First-principles data

We ran DFT-r2SCAN on LiTm2PS2 (P-3m1) and found that its unit cell volume (Z = 1) is 122.5 Å³.
We ran DFT (LDA) on PbSn2Se3 (Immm) and found that its unit cell volume is 313.1 Å³ and its number of atoms in the cell is 12.
When Tl3Ag2CuTe3 (P-62m) is calculated with r2SCAN+rVV10, the unit cell volume (Z = 1) is 260.6 Å³ and the volume per atom is 28.96 Å³.
We ran revTPSS on CsCl-type TiOs and found that its unit cell volume (2 atoms) is 28.81 Å³.
We ran AM05 on Rb5AgO2Te (P4/mmm) and found that its unit cell volume is 308.8 Å³ and its number of atoms in the cell is 9.
When ScAlO3 (R-3c) is calculated with DFT-PBE, the unit cell volume (hexagonal axes) is 291.2 Å³ and the number of formula units Z is 6.
When BaTeP2O8 (C2/m) is calculated with MS0, the unit cell volume (24 atoms) is 363.1 Å³.
When Fe5Ga (C2/m) is calculated with DFT-PBEsol, the unit cell volume (Z = 2) is 136.1 Å³ and the volume per atom is 11.34 Å³.
When L11 CoPt is calculated with EAM (force field), the unit cell volume (hexagonal axes) is 77.47 Å³ and the number of atoms in the cell is 6.
When InGaAl2N4 (P3m1) is calculated with SevenNet-l3i5 (machine-learned potential), the unit cell volume is 97.58 Å³, the number of formula units Z is 1 and the volume per atom is 12.20 Å³.
When hexagonal Rb2GeF6 (P6_3mc) is calculated with DFT-r2SCAN, the unit cell volume is 292.9 Å³, the number of atoms in the cell is 18 and the volume per atom is 16.27 Å³.
When CsCdAuS2 (Cmme) is calculated with DFT-HSE06, the unit cell volume is 594.6 Å³, the number of atoms in the cell is 20 and the volume per atom is 29.73 Å³.
When Na4BaCl6 (Cmcm) is calculated with r2SCAN+rVV10, the unit cell volume (Z = 4) is 1059 Å³ and the volume per atom is 24.06 Å³.
We ran BEEF-vdW on ZrSSe (P3m1) and found that its unit cell volume is 79.05 Å³, its number of atoms in the cell is 3 and its volume per atom is 26.35 Å³.
When TiMoAl2 (Imm2) is calculated with DFT-r2SCAN, the unit cell volume is 124.0 Å³, the number of formula units Z is 2 and the volume per atom is 15.50 Å³.
We ran PET-MAD-S 1.6 (machine-learned potential) on Ba3Rh3Cu2IrSn6 (F222) and found that its unit cell volume (Z = 4) is 1455 Å³.
When Ir8Ni3 (C2/m) is calculated with SOGGA11, the unit cell volume is 300.3 Å³ and the number of atoms in the cell is 22.
We ran DFT-r2SCAN on Mg4LaAl3 (P4/mmm) and found that its unit cell volume (8 atoms) is 192.9 Å³ and its volume per atom is 24.12 Å³.
We ran DFT-r2SCAN on Cu2PtSi (Pnma) and found that its unit cell volume is 212.0 Å³ and its number of atoms in the cell is 16.
We ran DFT-PBEsol on HfSi2C3 (P6_3mc) and found that its unit cell volume is 144.4 Å³ and its number of formula units Z is 2.
When Sn2CSiO8 (C2) is calculated with DFT-PBE, the unit cell volume is 343.1 Å³, the number of formula units Z is 2 and the volume per atom is 14.30 Å³.
We ran DFT-PBEsol on Fe2Pt3Ni (P4/mmm) and found that its unit cell volume (6 atoms) is 79.29 Å³.
We ran DFT-r2SCAN on Y2Zn2Te (P-6m2) and found that its unit cell volume (Z = 1) is 122.0 Å³.
When La2FeCoCGe2 (Cm) is calculated with PET-OMat-S (machine-learned potential), the unit cell volume (14 atoms) is 257.8 Å³.